NaCl-type SrTe, (110) plane strained biaxially by +1.2%
functional: LDA
remark: doubtful
mean electron mass: 0.29 electron masses

SrMg2Sb2 (P-3m1)
functional: HSE06 with spin-orbit coupling where it matters
mean electron mass: 0.31 electron masses